First-principles data

Formula; Symmetry; Case; experimental value; Functional; Remark; Result
Ni₁₂Pr₂P₇; P-6; -; -; r2SCAN; -; compression modulus 173 GPa
RbSi; I4₁/acd; -; -; r2SCAN; -; "bulk/shear modulus ratio 1.71; v_l 3.29 km/s; transverse sound velocity 1.89 km/s; average sound speed v_avg 2.10 km/s; Debye temperature 193 K; κ_min 0.38 W/mK"
SnZnBaS₄; Fdd2; Sn-site vacancy, site 16b at 0.07 0.38 0.29; -; r2SCAN+rVV10 with HSE06 band edges; further charges may be stable; "E(−4/−3) - E_VBM 3.02 eV; E_CBM - E(−4/−3) 0.40 eV"
vysotskite (PdS); P42/m; start: HSE06; band gap = 1.6 eV (approximate, n-type); GW (G₀W₀@HSE06); -; calculated energy band gap 1.04 eV